First-principles data

Formula  Symmetry  Case  Theory  Remark  Result
Dy2ReC2  Pnma  -  r²SCAN  -  ε′(633 nm) 5.5; ε2 at 633 nm 14
titanium(IV) sulfide  -  Cl(S) in a sheet, 1 of 24 replaced  PBEsol  -  workfunction 5.60 eV
Al1 O4 Si1 Tl1  Pnma  Oᵢ  HSE06  further charges may be stable  transition level ε(0/+2) measured from the VBM 1.01 eV; transition level ε(0/+2) measured down from the CBM 3.81 eV; transition level ε(-2/0) measured from the VBM 2.65 eV; transition level ε(-2/0) measured down from the CBM 2.17 eV
F2 O6 Pt1 S2  P-3  -  r2SCAN+rVV10  -  spontaneous magnetization 0.15 T
yttrium ruthenium rhodium silicide Y₂Ru₃RhSi₄  P-4m2  -  r²SCAN  -  Ru–Si nearest-neighbor distance 2.36 Å; Rh–Si nearest-neighbor distance 2.38 Å; Y–Ru nearest-neighbor distance 3.15 Å
Cd3 Mg1 Se1 Te3  Pm  cell parameters taken from MgCd₃STe₃  r²SCAN  -  lowest optical-branch frequency at the BZ center (negative for an imaginary mode) 26.20 cm^-1
scandium zirconium sulfide Sc₆ZrS₈  Fm-3m  -  r²SCAN  -  number of electrons in occupied 3d states per Sc atom 1.9; number of electrons in occupied 4d states per Zr atom 3.0; number of electrons in occupied 3p states per S atom 4.7; centroid of the occupied S 3p PDOS (EF = 0) -5.19 eV
inverse perovskite Yb₃PbO  -  -  r2SCAN + SOC  The undoped crystal's own electrons and holes change the coefficient by 10 μV/K or more up to 10²¹ per cm³ at 300 K, up to 10²¹ at 600 K and up to 10²¹ at 900 K, and the second set's often at heavier doping and lower temperature too. Those values, of which some even have their sign reversed, hang on the overlap, and on giving electrons and holes the same relaxation time. r2SCAN can close a real gap; The holes are so heavy that they may hop rather than move in bands, which the calculation assumes  equilibrium electron-hole pair density of the undoped crystal at 300 K 8.2e+20 cm⁻³; equilibrium electron-hole pair density of the undoped crystal at 600 K 1.6e+21 cm⁻³; equilibrium electron-hole pair density of the undoped crystal at 900 K 2.5e+21 cm⁻³
Ba-Pd-In compound Ba₇Pd₂In₂  Cmmm  -  r²SCAN  -  resistivity–mean free path product along the worst axis 45.7 ×10⁻¹⁶ Ω m²
As4 Ge1 Se7  P-3m1  V(Se), Wyckoff 2d, x = 1/3, y = 2/3, z = 0.65, chemical potentials most favourable to this defect  r2SCAN+rVV10 with HSE06 band edges  further charges may be stable  energy of formation for net charge +2 with the electron chemical potential at the VBM 0.03 eV; energy of formation for net charge +1 with the electron chemical potential at the VBM 0.49 eV; energy of formation for net charge 0 with the electron chemical potential at the VBM 0.30 eV
Sc8Si3AsTe4  R-3m  -  r²SCAN  -  electric field gradient Vzz at Si -0.23 ×10²¹ V/m²; EFG asymmetry (Si) 0.94; electric field gradient Vzz at As -0.05 ×10²¹ V/m²; EFG asymmetry (As) 0.00; As quadrupolar coupling constant CQ (absolute value) 0.407 MHz; highest nuclear quadrupole resonance frequency of arsenic 0.203 MHz
ordered PbGe₀.₂₅Si₁.₇₅  P3m1  -  PBEsol  -  calculated band gap 0.00 eV
ordered In₀.₅Al₀.₅Sb  P-4m2  Sb(Al)  r2SCAN+rVV10 with HSE06 band edges  -  photoluminescence linewidth at 300 K for recombination of a conduction-band electron with the defect in charge state +1 0.17 eV
Ce-Sn compound Ce₅Sn₃  I4/mcm  -  r²SCAN  -  spontaneous magnetization 0.41 T
C₁₃H₆O₄S₅  Cm  -  r2SCAN+rVV10  -  density-of-states mass of conduction electrons 5.2 m₀; conduction band effective density of states Nc at 300 K 3e+20 cm⁻³; CB1–CB2 separation 0.07 eV; hole effective mass mp* 4.4 m₀; mh* (DOS) 7.4 m₀; NV (300 K) 5e+20 cm⁻³
lanthanum gallium selenide LaGaSe₂  Cm  -  r2SCAN+rVV10 and r2SCAN  -  frequency of the most intense IR-active phonon 145 cm^-1; IIR of the strongest band 179 km/mol; sum of infrared (IR) band intensities 1104 km/mol; ωLO,max 241 cm^-1
barium antimonide Ba₅Sb₂  C2/c  -  r2SCAN+rVV10  -  Ba–Sb nearest-neighbor distance 3.49 Å
Mg-Rh-Bi compound Mg₃Rh₄Bi  R-3m  -  r²SCAN  -  electric field gradient Vzz at Bi -2.71 ×10²¹ V/m²; EFG asymmetry (Bi) 0.00; Bi quadrupolar coupling constant CQ (absolute value) 27.7 MHz; highest nuclear quadrupole resonance frequency of bismuth 4.61 MHz
delafossite copper scandium oxide  R-3m  F(O)  r2SCAN with HSE06 band edges  -  zero-phonon transition energy for hole capture by the q = 0 defect 2.64 eV; Franck–Condon shift for hole capture at charge 0 0.85 eV; mean phonon energy of the q → q + 1 hole-capture transition with q = 0 41 meV; classical nonradiative hole-trapping barrier (defect charge 0 before capture) 0.95 eV; PL band maximum ħω_max for radiative capture of a VBM hole in charge state 0 1.79 eV; PL FWHM (300 K, hole capture, initial charge 0) 0.54 eV
Sr2ZrSnO6  Fm-3m  -  r²SCAN  -  mean Sr Bader volume 17.2 Å³; mean Zr Bader volume 9.6 Å³; mean Sn Bader volume 9.2 Å³; mean O Bader volume 14.2 Å³
Mg2Hg4Se5S  Cm  -0.75% biaxial strain in the (100) plane  r²SCAN  -  average volume per atom 27.6 Å3/atom
Nd2WO6  P212121  -  r²SCAN  -  Pugh's ductility index (B/G) 2.34; longitudinal wave speed cL 5.32 km/s; transverse elastic wave velocity vt 2.77 km/s; average speed of sound 3.10 km/s; Debye temperature TD 381 K; lower limit of lattice thermal conductivity 1.0 W/m-K
FrMn(HSO₄)(SO₄)·2H₂O  P1  -  r2SCAN+U shifted to the HSE06 gap  -  refractive index (589 nm, 24° from c) 1.55; principal refractive index at 589 nm (41° from a) 1.57; index of refraction at 51° to the b-axis for a wavelength of 589 nm 1.58
Nd-Ag-Sn compound Nd₃Ag₄Sn₄  Immm  -  r²SCAN  -  E_form -0.61 eV atom⁻¹